First-principles data

The (11-20) surface of Si2GeSn [P3m1] (8.1 Å film, hydrogen-capped) was studied in DFT (PBEsol), where its surface energy referenced to the bulk and molecular H2 equals 0.208 J/m2.